HfSn (space group P213) by r2SCAN => Im ε_inter at ħω = 3 eV 14, Im ε_inter at ħω = 5 eV 12
RbK2InSb2 (space group Ibam) by r²SCAN+rVV10 => In 5p orbital occupancy per atom 2.0, Sb 5s orbital occupancy per atom 1.7, DOS-weighted average of E − E_VBM over occupied Sb 5s states -8.04 eV, Sb 5p orbital occupancy per atom 4.2, DOS-weighted average of E − E_VBM over occupied Sb 5p states -1.00 eV
VWMnGe (space group F-43m) by r2SCAN (remark: not the ground state; doubtful) => electronic density of states near the Fermi level (within about 0.2 eV) 0.784 states/eV per atom, average vF 3.271 10⁵ m/s
MgZnS2 (space group Pmc21), point defect Al_Mg by DD-RSH-CAM (remark: further charges may be stable) => transition level ε(+/−) measured from the VBM 4.62 eV, transition level ε(+/−) measured down from the CBM 0.18 eV
Ag2ZnGeSe4 (space group I-4) by HSE06 => calculated band gap Eg 1.26 eV
SrSn3S4 (space group Pm) by r²SCAN+rVV10 => E_f -0.98 eV/atom
Cd2HgSeTe2 (space group Imm2) by Stillinger-Weber (force field) => minimum optical phonon frequency ω_min at the Γ point (imaginary modes negative) 54.89 1/cm
Ca3Lu4O9 (space group R3), at T = 600 K by r2SCAN => phonon thermal conductivity along the a axis 1.9 W/(m·K), lattice thermal conductivity along the b axis 1.9 W/(m·K), lattice thermal conductivity along the c axis 2.0 W/(m·K)
CaFeNb2N4 (space group Cmcm) by r2SCAN => intraband plasma frequency 1.62 eV, Fermi velocity vF (rms) 2.53 ×10⁵ m/s, ρλ 52.7 ×10⁻¹⁶ Ω m², lowest free-carrier plasma energy 0.90 eV, highest plasma frequency ωp in any direction 2.15 eV, ρ0λ along the best axis 33.6 ×10⁻¹⁶ Ω m²
Ge2Bi2Te5, two-dimensional structure by HSE12s => calculated band gap Eg 1.20 eV
olivine-type Mg2SiS4 by Boltzmann equation in r²SCAN => r2SCAN BTE coherent share of κ_lat at room temperature 9.00 %, lattice thermal conductivity anisotropy ratio κ_max/κ_min at room temperature (BTE, r2SCAN) 2.04, r2SCAN BTE phonon thermal conductivity κph in the direction of poorest heat conduction at room temperature 3.21 W/(m·K), mean relative spectral width of the phonon modes at room temperature from Boltzmann transport theory at the r²SCAN level 1.50 %, Tr(κL)/3 (r2SCAN, T = 300 K) 4.7 W/(m·K)
Ba3Sb2S7 (space group C2/c) by r²SCAN+rVV10 => E_f -1.47 eV/atom
W2Ru3Ir3 (space group Pm) by r2SCAN => CIELAB lightness L* 82, CIELAB a* -1, CIELAB yellow-blue coordinate b* -1, CIELAB chroma C* 2
ReCl6 (space group R-3) by r²SCAN+rVV10 => magnetization 0.070 T, electron spin polarisation at εF 100 %
sperrylite (PtAs2) by r2SCAN => Fröhlich α (electrons) 0.051, electron polaron binding energy 1.3 meV, electron effective mass including polaronic renormalisation 0.14 m_e, Fröhlich α (holes) 0.065, hole polaron binding energy 1.7 meV, hole polaron effective mass 0.21 m_e
SnGe7Te8 (space group R3m), point defect V_Ge, crystallographic site 3a located at 0, 0, 0.5 by r²SCAN+rVV10 with HSE06 band edges (remark: Its formation energy is below zero at every Fermi level, so either the crystal takes up this defect in bulk, or a competing phase that would limit it isn't listed) => transition level ε(0/−) measured from the VBM 0.00 eV, transition level ε(0/−) measured down from the CBM 0.55 eV, transition level ε(−/2−) measured from the VBM 0.00 eV, transition level ε(−/2−) measured down from the CBM 0.55 eV
LaGdCuTiO6 (space group Pc) by r²SCAN+U => largest atom-resolved magnetic moment 6.85 Bohr magnetons, magnetization 0.00 T, energetic preference for ferromagnetism over the lowest-lying alternative ordering -58 meV per magnetic atom
Ti2AuAl (space group I4/mmm) by r2SCAN => ρ 8.13 g/cm^3, formation energy with respect to competing phases -26 meV atom⁻¹, atomization energy per atom 4.62 eV/atom, density of states at the Fermi level 0.52 per eV per atom
MgSc2Ru4Al (space group P4/mmm), neutral point defect Sc_Mg, 32-atom cell, μi = μi(pure element) by r²SCAN+D3(BJ)-ATM => E_f -1.68 eV
Cs2NaTiOF5 (space group I4mm) by r2SCAN => shortest Ti–O distance 1.70 Å, shortest Ti–F distance 1.95 Å, shortest Na–F distance 2.37 Å, shortest Cs–F distance 3.06 Å
Ca-terminated CaTiO3(010)–Ag(001) interface by r²SCAN+rVV10 => equilibrium interface separation deq 2.51 Å
V2CN (space group P63/mmc) by r2SCAN => shear modulus of elasticity 222 GPa, tensile modulus 542 GPa
C13H11ClCuN3 (space group Cmc21), Se on Cl's site, in equilibrium with the phases into which the crystal would decompose by r²SCAN+rVV10 with HSE06 band edges (remark: further charges may be stable) => defect formation energy at the valence band maximum (q = 0) 0.01 eV, defect formation energy at the valence band maximum (q = -1) 1.77 eV
Fe2NbS3 (space group P21/m) by r²SCAN+rVV10 => Φ_monolayer 5.04 eV, single-layer total magnetization 4.95 μB per formula unit, monolayer thickness between outermost atomic centers 3.37 Å, center-to-center distance between adjacent layers in the bulk 5.99 Å, shortest interlayer contact distance d_min 3.49 Å